First-principles data

Compound	Space group	System	Functional	Calculated bandgap [eV]
TiCo$_6$Ge$_6$	P6/mmm, No. 191	-2.25% uniaxial strain along [0001], other dimensions held	HSE06	0.00